First-principles data

With GFN1-xTB (tight binding), we obtain for indium nitride (F-43m) a unit cell volume (8 atoms) of 139.3 Å³ and a volume per atom of 17.42 Å³.
With r2SCAN, we obtain for CeMg5Ru2 (P42/ncm) a volume of the conventional unit cell (32 atoms) of 666.2 Å³.
Calculations on MgPb2O3 (P4mm) with rev-vdW-DF2 yield a unit-cell volume (Z = 2) of 219.6 Å³.
With vdW-DF3-opt2, we obtain for InAlP2 (Pmn21) a unit cell volume of 185.5 Å³, a number of formula units Z of 2 and a volume per atom of 23.19 Å³.
Calculations on MgAu2S4 (I41/a) with PBEsol yield a volume of the conventional unit cell (28 atoms) of 526.8 Å³.
Calculations on Li2SiTe3 (Imm2) with PET-OMAD-S+D3(BJ) (machine-learned potential) yield a cell volume of 323.7 Å³ and a number of formula units Z of 2.
With r²SCAN+U, we obtain for SrMnO(BO3) (Pnma) a cell volume of 331.0 Å³, a number of atoms in the cell of 28 and a volume per atom of 11.82 Å³.
Calculations on Hg2Zn5S6Te (R3m) with PBEsol yield a cell volume V (hexagonal axes, Z = 3) of 926.4 Å³ and a volume per atom of 22.06 Å³.
With r2SCAN, we obtain for L12 PdCu3 a volume of the conventional unit cell of 49.51 Å³ and a number of formula units Z of 1.
With MACE-MPA-0+D3(BJ) (machine-learned potential), we obtain for Ca2ScBiO6 (R-3) a unit cell volume (hexagonal axes, Z = 3) of 402.6 Å³.
Calculations on Ca4Zr3O10 (I4/mmm) with PBEsol yield a cell volume V (34 atoms) of 473.1 Å³ and a volume per atom of 13.92 Å³.
Calculations on KBiHf2O6 (Amm2) with PBE yield a volume of the conventional unit cell (20 atoms) of 288.0 Å³ and a volume per atom of 14.40 Å³.